Ti4Ta4Se3S (I4mm, no. 107); r²SCAN+D3(BJ); cell volume V 428.1 Å³; number of formula units Z 2